First-principles data

* Mo₀.₅W₀.₅S₂/BiBrTe vdW heterojunction: HSE06 with r²SCAN's spin-orbit shift theoretical lower sheet's gap 1.41 eV, theoretical upper sheet's gap 2.05 eV
* GaTe/GeH vdW heterojunction: HSE06 with r²SCAN's spin-orbit shift theoretical lower sheet's gap 1.95 eV, theoretical upper sheet's gap 2.11 eV
* CF/Cu₂WS₄ vdW heterojunction: HSE06 with r²SCAN's spin-orbit shift theoretical lower sheet's gap 2.48 eV, theoretical upper sheet's gap 4.91 eV
* HfNBr/In2Se3-oct vdW heterojunction: HSE06 with r²SCAN's spin-orbit shift theoretical lower sheet's gap 1.50 eV, theoretical upper sheet's gap 2.97 eV
* MgI2 on SnSe2: HSE06 with r²SCAN's spin-orbit shift theoretical lower sheet's gap 1.45 eV, theoretical upper sheet's gap 4.25 eV
* WS₂/GeSe vdW heterojunction: HSE06 with r²SCAN's spin-orbit shift theoretical lower sheet's gap 1.82 eV, theoretical upper sheet's gap 2.04 eV
* HfNCl/SnSe₂ vdW heterojunction: HSE06 with r²SCAN's spin-orbit shift theoretical lower sheet's gap 1.45 eV, theoretical upper sheet's gap 3.37 eV
* CdBr₂/InSe vdW heterojunction: HSE06 with r²SCAN's spin-orbit shift theoretical lower sheet's gap 2.39 eV, theoretical upper sheet's gap 4.38 eV
* Mo₀.₇₅W₀.₂₅Se₂/PtSe₂ vdW heterojunction: HSE06 with r²SCAN's spin-orbit shift theoretical lower sheet's gap 1.74 eV, theoretical upper sheet's gap 1.78 eV
* HfSeS on MoSe2: HSE06 with r²SCAN's spin-orbit shift theoretical lower sheet's gap 1.795 eV, theoretical upper sheet's gap 1.411 eV
* ZrNCl/GaS vdW heterojunction: HSE06 with r²SCAN's spin-orbit shift theoretical lower sheet's gap 3.30 eV, theoretical upper sheet's gap 2.88 eV
* WSe₂/WSTe vdW heterojunction: HSE06 with r²SCAN's spin-orbit shift theoretical lower sheet's gap 1.65 eV, theoretical upper sheet's gap 1.72 eV